DFT results

* Zr2Pd2InSb (I-42d): PBEsol cell volume V 502.7 Å³, number of formula units Z 4
* BaZn (Pm-3m): PET-OMAD-S (machine-learned potential) conventional cell volume 63.84 Å³, number of formula units Z 1
* As3Se2 (R-3m): r2SCAN+rVV10 conventional cell volume (hexagonal axes, 15 atoms) 336.8 Å³
* MnCr6Al5 (Cmmm): MACE-MPA-0 (machine-learned potential) volume of the conventional unit cell 330.5 Å³, number of atoms in the cell 24
* SrH2 (Fm-3m): PBE volume of the unit cell 202.3 Å³, number of formula units Z 4, volume per atom 16.86 Å³
* MgIr2Al2 (Pmmn): PBEsol unit cell volume 159.5 Å³, number of atoms in the cell 10
* Nd2Zn6Ge3 (P-62m): r2SCAN cell volume V 203.9 Å³, number of atoms in the cell 11
* NbGa (P21/m): LDA conventional cell volume (Z = 2) 63.32 Å³
* Ca2NiPtP2 (Pmc21): r2SCAN volume of the conventional unit cell (Z = 2) 226.1 Å³
* Ba3Al2Ge4 (C2/m): r2SCAN volume of the conventional unit cell (Z = 2) 509.4 Å³
* TiMo (Pm-3m): r2SCAN unit cell volume (Z = 1) 31.36 Å³
* CdBe2HgS4 (I-42m): r2SCAN unit-cell volume 311.2 Å³, number of atoms in the cell 16
* Ba (Fm-3m): LDA volume of the unit cell (4 atoms) 214.9 Å³
* Ag (Fm-3m): PBE volume of the conventional unit cell (4 atoms) 71.16 Å³
* Ca3RhAu2 (Pnma): r2SCAN cell volume V (24 atoms) 593.5 Å³
* Mg2HgZnTe2S2 (Fmm2): vdW-DF2 unit cell volume (32 atoms) 959.8 Å³
* Co14Pt (P42/mnm): r2SCAN volume of the unit cell (30 atoms) 340.5 Å³
* TaW4MoP6 (P3m1): r2SCAN volume of the unit cell 201.3 Å³, number of atoms in the cell 12
* InAsO3 (R3m): PET-MAD-S 1.6 (machine-learned potential) unit cell volume (hexagonal axes) 232.0 Å³, number of formula units Z 3
* 27R-SiC: PET-OMat-S (machine-learned potential) unit cell volume (hexagonal axes, 54 atoms) 566.5 Å³
* In5Ga3Al2Sb10 (Pm): PBE volume of the conventional unit cell 665.6 Å³, number of atoms in the cell 20
* Ti2InS (R3m): PET-MAD-S 1.6 (machine-learned potential) unit-cell volume (hexagonal axes, 12 atoms) 211.4 Å³, volume per atom 17.62 Å³
* Ba3Sc2S6 (I4/mmm): r2SCAN unit cell volume (22 atoms) 611.2 Å³
* AuSCl (P-1): HSE06+D3 conventional cell volume 138.8 Å³, number of formula units Z 2